| Crystal | Space group | Case | Theory | Remark | Result |
|---|---|---|---|---|---|
| monoclinic SnVO₂ | C2/m | - | r2SCAN+U | - | rms displacement along one axis at 0 K (Sn) 0.040 Å; rms displacement along one axis at 0 K (V) 0.039 Å; rms displacement along one axis at 0 K (O) 0.055 Å |
| tetragonal KNa₂At₃ | I4/mmm | - | r2SCAN+rVV10 | - | calculated least direct gap 3.19 eV; calculated band gap with spin-orbit coupling 2.31 eV; calculated least direct gap with spin-orbit coupling 2.31 eV |
| SrAg2SbAs | P4/nmm | - | DFT-PBEsol | - | formation energy -0.45 eV/atom |
| ScTaIr2 | P4/mmm | - | DFT (r2SCAN) | - | nearest neighbours (Ta–Ir) 2.76 Å; nearest neighbours (Sc–Ir) 2.82 Å |
| HfZr2NiAu2Al3 | Amm2 | - | DFT (r2SCAN) | - | permittivity at 633 nm (ε1) 3.9; permittivity at 633 nm (ε2) 23 |
| BaSrCd2Hg2 | Imm2 | - | DFT-PBEsol | - | volume 27.6 Å³/atom |
| tetragonal WRuCo₂ | P4/mmm | - | optB88-vdW | - | lowest optical phonon at the zone centre (negative if imaginary) 117.7 cm⁻¹ |
| monoclinic Na₃Mn₂CrS₆ | C2/m | - | DFT (r2SCAN) | - | nearest neighbours (Mn–S) 2.38 Å; nearest neighbours (Cr–S) 2.41 Å; nearest neighbours (Na–S) 2.79 Å |
| interface between iridium trisilicide and a-Al₂O₃ | - | - | r2SCAN with HSE06 band edges | a learned potential made the glass; doubtful | hole barrier 4.24 eV |
| monoclinic Sc₅Tc₂O₁₂ | C2/m | - | DFT (r2SCAN) | - | electron density of states mass 2.0 m_e; effective density of conduction states at 300 K 7.2e+19 per cm³; distance to the next conduction band of its spin 0.00 eV; distance to the conduction bottom of the other spin 0.41 eV; hole mass 5.6 m_e; hole density of states mass 6.2 m_e |
| hexagonal Nb₂CrFe₃ | P6₃/mmc | under uniaxial strain of -1.2% in the [0001] direction | PBEsol+DMFT | - | largest lasting moment of a d shell in the paramagnet 0.444 μB; largest instantaneous moment of a d shell 2.004 μB; mass enhancement of the quasiparticles 1.439 |
| monoclinic PbZrO₄ | P2/c | - | an optimally tuned hybrid (PBE-based) | - | tuned share of exact exchange at short range 21.6 %; spread of the Wannier function that it's tuned on 1.12 Å² |
| tetragonal CaAu₆Ge₂ | P4/mmm | - | DFT (r2SCAN) | - | elastic constant (C11) 136 GPa; elastic constant (C12) 67.2 GPa; elastic constant (C13) 105 GPa; elastic constant (C33) 140 GPa; elastic constant (C44) 27.4 GPa; elastic constant (C66) 0.6 GPa |
| tetragonal Ca₂OsO₆ | P4₂/mnm | - | DFT (r2SCAN) | - | energy above hull 0.0 meV/atom; cohesive energy 5.32 eV/atom; density 4.93 g/cm³; formation energy with spin-orbit coupling -2.056 eV/atom |
| rhombohedral Y₃MgCo₈ | R3m | - | r2SCAN + spin-orbit coupling | - | magnetic anisotropy energy 0.074 meV per magnetic atom; magnetic hardness parameter 1.27; bound on the energy product 82 kJ/m³; spin magnetisation 0.64 T |
| trigonal V₈Al₄C₃N | P3̄m1 | - | DFT (r2SCAN) | - | absorption of a small sphere in water (400 to 700 nm) 11 μm²/μm³; absorption of a small sphere in water (700 to 1350 nm) 6.7 μm²/μm³ |
| tetragonal Sr₂IrPt₃Ge₄ | P4̄m2 | - | DFT (r2SCAN) | - | states at the Fermi level 0.39 per eV per atom |
| triclinic C₇H₁₇EuO₁₁ | P1̄ | - | r2SCAN+rVV10 | - | gap slope with pressure 32.3 meV/GPa; calculated gap slope with log volume -0.94 eV; calculated least direct gap slope with log volume -0.81 eV; log moment slope with log volume 0.11; hydrostatic bulk modulus 29.1 GPa |
| tetragonal RbK₄CuO₂Se | P4/mmm | - | r2SCAN+rVV10 shifted to the HSE06 gap | - | calculated onset above band gap 0.41 eV; onset of direct absorption at 10 per μm 4.11 eV; direct absorption at 589 nm 0.00 per μm; efficiency of an ideal solar cell 0.5 μm thick by direct absorption 3.0 % |
| clinopyroxene CaMgGe₂O₆ | - | - | hybrid DFT (HSE06) | - | calculated least direct gap 5.29 eV |
| orthorhombic LiCu₂F₅ | Cmcm | - | r2SCAN+U | - | field gradient Vzz (Li) 0.117 ×10²¹ V/m²; field gradient's asymmetry (Li) 0.07; quadrupole coupling size (Li) 0.113 MHz; highest NQR line (Li) 0.056 MHz; field gradient Vzz (Cu) -23.6 ×10²¹ V/m²; field gradient's asymmetry (Cu) 0.58 |
| triclinic RbScHBP₂O₉ | P1̄ | - | DFT (r2SCAN) | - | electron density of states mass 18 m_e; effective density of conduction states at 300 K 1.8e+21 per cm³; distance to the next conduction band 0.03 eV; hole mass 8.2 m_e; hole density of states mass 7.4 m_e; effective density of valence states at 300 K 5e+20 per cm³ |
| trigonal Au₂Zn₃ (112̄0) surface | P3̄m1 | 8.6 Å thin film | PET-MAD-S 1.6 (machine-learned potential) | - | surface energy 0.89 J/m2 |
| cubic K₄MnCl₆ | Im3̄m | - | r2SCAN+U+rVV10 | - | mean Bader charge (K) 0.86 e; mean Bader charge (Mn) 1.43 e; mean Bader charge (Cl) -0.81 e |